First-principles data

formula & symmetry & method & result \\
\hline
ScTa2Ru2 & Cmcm, #63 & r²SCAN & mean atoms-in-molecules (AIM) basin volume for Sc 9.9 Å^3; mean atoms-in-molecules (AIM) basin volume for Ta 15.9 Å^3; mean atoms-in-molecules (AIM) basin volume for Ru 20.2 Å^3 \\
Cu14AuAl & Amm2, #38 & r²SCAN & mean atoms-in-molecules (AIM) basin volume for Cu 11.9 Å^3; mean atoms-in-molecules (AIM) basin volume for Au 19.2 Å^3; mean atoms-in-molecules (AIM) basin volume for Al 6.9 Å^3 \\
Ba2Hf3Se8 & C2/m & r2SCAN+rVV10 & mean atoms-in-molecules (AIM) basin volume for Ba 29.2 Å^3; mean atoms-in-molecules (AIM) basin volume for Hf 13.4 Å^3; mean atoms-in-molecules (AIM) basin volume for Se 36.6 Å^3 \\
C6H7Cl2N & P21/c & r2SCAN+rVV10 & mean atoms-in-molecules (AIM) basin volume for C 10.1 Å^3; mean atoms-in-molecules (AIM) basin volume for H 5.3 Å^3; mean atoms-in-molecules (AIM) basin volume for N 13.3 Å^3; mean atoms-in-molecules (AIM) basin volume for Cl 32.7 Å^3 \\
VWCo6 & P-6m2, #187 & r²SCAN & mean atoms-in-molecules (AIM) basin volume for V 9.0 Å^3; mean atoms-in-molecules (AIM) basin volume for W 13.2 Å^3; mean atoms-in-molecules (AIM) basin volume for Co 11.0 Å^3 \\
ZrMn5Al & Pnma, #62 & r²SCAN & mean atoms-in-molecules (AIM) basin volume for Zr 15.6 Å^3; mean atoms-in-molecules (AIM) basin volume for Mn 15.3 Å^3; mean atoms-in-molecules (AIM) basin volume for Al 12.9 Å^3 \\
Mg2Ag8Sn & C2/m, #12 & r²SCAN & mean atoms-in-molecules (AIM) basin volume for Mg 6.4 Å^3; mean atoms-in-molecules (AIM) basin volume for Ag 20.6 Å^3; mean atoms-in-molecules (AIM) basin volume for Sn 20.4 Å^3 \\
IrV3Te8 & C2/m, #12 & r2SCAN+rVV10 & mean atoms-in-molecules (AIM) basin volume for Ir 19.4 Å^3; mean atoms-in-molecules (AIM) basin volume for V 11.2 Å^3; mean atoms-in-molecules (AIM) basin volume for Te 32.4 Å^3 \\
WMnP & Pnma, #62 & r²SCAN & mean atoms-in-molecules (AIM) basin volume for W 14.0 Å^3; mean atoms-in-molecules (AIM) basin volume for Mn 9.7 Å^3; mean atoms-in-molecules (AIM) basin volume for P 14.1 Å^3 \\
PbCeBr6 & R-3, #148 & r2SCAN+rVV10 & mean atoms-in-molecules (AIM) basin volume for Pb 25.1 Å^3; mean atoms-in-molecules (AIM) basin volume for Ce 18.9 Å^3; mean atoms-in-molecules (AIM) basin volume for Br 38.5 Å^3 \\
Hf2Fe3Pt & P63/mmc, #194 & r²SCAN & mean atoms-in-molecules (AIM) basin volume for Hf 14.2 Å^3; mean atoms-in-molecules (AIM) basin volume for Fe 13.7 Å^3; mean atoms-in-molecules (AIM) basin volume for Pt 21.8 Å^3 \\
ordered Cs0.5Na0.5AgPo & P-3m1, #164 & r2SCAN+rVV10 & mean atoms-in-molecules (AIM) basin volume for Cs 41.0 Å^3; mean atoms-in-molecules (AIM) basin volume for Na 9.4 Å^3; mean atoms-in-molecules (AIM) basin volume for Ag 26.3 Å^3; mean atoms-in-molecules (AIM) basin volume for Po 45.0 Å^3 \\
Tb2Ti3Si4 & P41212, #92 & r²SCAN & mean atoms-in-molecules (AIM) basin volume for Tb 16.8 Å^3; mean atoms-in-molecules (AIM) basin volume for Ti 11.6 Å^3; mean atoms-in-molecules (AIM) basin volume for Si 23.3 Å^3 \\
USn2Cl8 & C2/m & r2SCAN+rVV10 & mean atoms-in-molecules (AIM) basin volume for U 19.0 Å^3; mean atoms-in-molecules (AIM) basin volume for Sn 23.9 Å^3; mean atoms-in-molecules (AIM) basin volume for Cl 32.1 Å^3 \\
Na3ScSi2O7 & Pnma & r²SCAN & mean atoms-in-molecules (AIM) basin volume for Na 8.9 Å^3; mean atoms-in-molecules (AIM) basin volume for Sc 8.3 Å^3; mean atoms-in-molecules (AIM) basin volume for Si 2.8 Å^3; mean atoms-in-molecules (AIM) basin volume for O 17.0 Å^3 \\
CaRhCuGe2 & I-4m2, #119 & r²SCAN & mean atoms-in-molecules (AIM) basin volume for Ca 13.5 Å^3; mean atoms-in-molecules (AIM) basin volume for Rh 20.5 Å^3; mean atoms-in-molecules (AIM) basin volume for Cu 14.5 Å^3; mean atoms-in-molecules (AIM) basin volume for Ge 19.8 Å^3 \\
Ca2Ir2Zn3Ga & Cm & r²SCAN & mean atoms-in-molecules (AIM) basin volume for Ca 13.9 Å^3; mean atoms-in-molecules (AIM) basin volume for Ir 26.3 Å^3; mean atoms-in-molecules (AIM) basin volume for Zn 17.8 Å^3; mean atoms-in-molecules (AIM) basin volume for Ga 18.1 Å^3 \\
Y2Pt4CuGe3 & P-4m2, #115 & r²SCAN & mean atoms-in-molecules (AIM) basin volume for Y 15.5 Å^3; mean atoms-in-molecules (AIM) basin volume for Pt 22.9 Å^3; mean atoms-in-molecules (AIM) basin volume for Cu 12.8 Å^3; mean atoms-in-molecules (AIM) basin volume for Ge 15.1 Å^3 \\
Ra2Ni(OH)6 & P21/c & r2SCAN+U & mean atoms-in-molecules (AIM) basin volume for Ra 25.8 Å^3; mean atoms-in-molecules (AIM) basin volume for Ni 9.3 Å^3; mean atoms-in-molecules (AIM) basin volume for O 14.8 Å^3; mean atoms-in-molecules (AIM) basin volume for H 2.3 Å^3 \\
Ca3Ag2In & Cmmm, #65 & r²SCAN & mean atoms-in-molecules (AIM) basin volume for Ca 15.3 Å^3; mean atoms-in-molecules (AIM) basin volume for Ag 35.6 Å^3; mean atoms-in-molecules (AIM) basin volume for In 39.6 Å^3 \\
MgMoB4 & Immm & r²SCAN & mean atoms-in-molecules (AIM) basin volume for Mg 4.5 Å^3; mean atoms-in-molecules (AIM) basin volume for Mo 12.7 Å^3; mean atoms-in-molecules (AIM) basin volume for B 8.9 Å^3 \\
UH2I2Cl2 & C2/m, #12 & r2SCAN+rVV10 & mean atoms-in-molecules (AIM) basin volume for U 20.9 Å^3; mean atoms-in-molecules (AIM) basin volume for H 10.2 Å^3; mean atoms-in-molecules (AIM) basin volume for I 48.5 Å^3; mean atoms-in-molecules (AIM) basin volume for Cl 35.6 Å^3 \\
Nb3Se4 & C2/m, #12 & r²SCAN & mean atoms-in-molecules (AIM) basin volume for Nb 14.8 Å^3; mean atoms-in-molecules (AIM) basin volume for Se 24.7 Å^3 \\
Ca2YPt7P3 & I-4m2, #119 & r²SCAN & mean atoms-in-molecules (AIM) basin volume for Ca 12.4 Å^3; mean atoms-in-molecules (AIM) basin volume for Y 12.3 Å^3; mean atoms-in-molecules (AIM) basin volume for Pt 20.8 Å^3; mean atoms-in-molecules (AIM) basin volume for P 15.1 Å^3 \\